DFT results

## CaLaSn (space group No. 194)
r²SCAN results
volume of the unit cell (Z = 2): 187.4 Å³
volume per atom: 31.23 Å³

## Ca2AgSc2Ge2O8(AsO4) (space group No. 142)
r²SCAN results
unit cell volume: 1986 Å³
number of atoms in the cell: 160
volume per atom: 12.41 Å³

## BaLaZrTiN5 (space group No. 139)
r²SCAN results
unit cell volume: 549.8 Å³
number of atoms in the cell: 36

## Cd2Mg3ZnTe6 (space group No. 1)
r²SCAN results
conventional cell volume: 400.0 Å³
number of formula units Z: 1

## BaLa2O4 (space group No. 227)
r²SCAN results
cell volume: 1155 Å³
number of formula units Z: 8

## 2H-aluminium phosphide
AM05 results
unit cell volume: 82.31 Å³
number of atoms in the cell: 4
volume per atom: 20.58 Å³

## AuCuV2Te4 (space group No. 187)
PET-OMat-S (machine-learned potential) results
volume of the conventional unit cell (Z = 1): 222.5 Å³
volume per atom: 27.81 Å³

## c-silicon
GGA-PBEsol results
unit cell volume: 160.4 Å³
number of atoms in the cell: 8

## EuIrGe3 (space group No. 107)
r2SCAN0 results
unit cell volume (10 atoms): 196.1 Å³

## Ni3RuCo4Si3Ge (space group No. 6)
PET-OMat-S (machine-learned potential) results
unit cell volume (12 atoms): 136.1 Å³

## 1T'''-molybdenum disulphide
r2SCAN+D4 results
unit cell volume: 167.3 Å³
number of formula units Z: 3

## Nd2BeO4 (space group P21/c)
r²SCAN results
unit cell volume: 340.8 Å³
number of atoms in the cell: 28
volume per atom: 12.17 Å³